First-principles data

[HSE06] Cu2F6NaTl2 in C2/m, monoclinic: magnitude of the largest Cu magnetic moment within atomic spheres = 0.42 Bohr magnetons
[HSE06] mottramite (CuHO5PbV): magnitude of the largest Cu magnetic moment within atomic spheres = 0.76 Bohr magnetons